According to DFT-PBE, Co7Mo4Ta2 in No. 160 (remark: another spin order may be lower) has a net moment of 0.69 μB/formula unit. At the DFT-r2SCAN level, Ce3Si2 in No. 127 shows a net magnetic moment per f.u. of 1.04 μB. At the DFT-PBEsol level, Hg4Rh in No. 229 shows a magnetic moment of 0.00 μB/formula unit. At the r2SCAN+U level, InMnCl3 in No. 221 shows a net magnetic moment of 0.00 μB/formula unit. At the DFT-r2SCAN level, Mg3Pd2AuH3 in P2/m shows a total spin moment per formula unit of 0.00 μB. At the DFT-r2SCAN level, Ca3SbN in P63/mmc shows a total spin moment per formula unit of 0.00 μB. According to DFT (LDA), CaMnRuGe2 in I-4m2 has a magnetic moment of 2.44 μB/formula unit. At the DFT-HSE06 level, GdBaS2 in No. 12 (remark: another spin order may be lower) shows a total magnetic moment per formula unit of 7.20 μB. According to r2SCAN+rVV10, ZnSr2Ge2O7 melilite has a total magnetic moment of 0.00 μB/formula unit. At the DFT-PBE level, Ni3NbCa2Sb3 in No. 44 shows a magnetic moment of 0.00 μB/formula unit. According to DFT-r2SCAN, ZnLi2GeS4 in No. 7 has a net magnetic moment per f.u. of 0.00 μB. According to DFT-PBEsol, ZrAgSn in P63mc has a magnetic moment of 0.00 μB/formula unit. According to DFT-PBEsol, TiReTc in P-3m1 has a magnetic moment per formula unit of 0.00 μB. At the DFT-r2SCAN level, IrCaAs in No. 62 shows a net magnetic moment of 0.00 μB/formula unit. At the TASK level, In3PtPd2Ti3 in No. 189 (remark: another spin order may be lower) shows a net magnetic moment per f.u. of 2.43 μB. According to r2SCAN+D4, LuCuSeS in P21/m has a net moment per formula unit of 0.00 μB. According to DFT-PBEsol, VN in No. 225 has a total spin moment per formula unit of 0.00 μB. At the r2SCAN+U level, TiFeLi2O4 in No. 8 shows a net magnetic moment of 0.00 μB per formula unit. According to r2SCAN+rVV10, GaInMn3As4 in No. 156 (remark: the magnetic order is undecided) has a magnetic moment of 10.97 μB per formula unit. According to rev-vdW-DF2, demicheleite-(I) (BiSI) in Pnma has a total spin moment of 0.00 μB per formula unit. According to DFT-r2SCAN, ZrHf3N4 in No. 187 has a total magnetic moment of 0.00 μB/formula unit. At the DFT-r2SCAN level, FeMnN2 in No. 122 shows a total magnetic moment of 1.0 μB/formula unit. According to DFT-r2SCAN, RhMnO4 in No. 65 has a total magnetization of 2.11 μB per formula unit. According to r2SCAN+rVV10, SnNaS2 in No. 166 has a magnetic moment of 0.00 μB/formula unit. At the r2SCAN+rVV10 level, Ga2GeTe in No. 122 shows a net moment per formula unit of 0.00 μB. According to r2SCANh, HgB2Se2 in No. 164 has a magnetic moment per formula unit of 0.00 μB. According to r2SCAN+U, PtCu2Y2SrBa2O10 in No. 12 has a magnetic moment of 0.00 μB/formula unit. At the TM level, Fe2Co3Ga in P-3m1 shows a magnetic moment per formula unit of 9.83 μB. According to revPBE, Bi2Cr2BaO in No. 123 (remark: another spin order may be lower) has a magnetic moment of 5.92 μB/formula unit. At the r2SCAN+rVV10 level, Bi6AuPd3Sb2 in No. 148 shows a magnetic moment of 0.00 μB per formula unit. At the MS1 level, Pd3Fe2Mn in No. 123 (remark: not the ground state) shows a total spin moment of 11.28 μB/formula unit. At the r2SCAN+U level, VGaO4 in No. 2 shows a net magnetic moment of 0.00 μB per formula unit.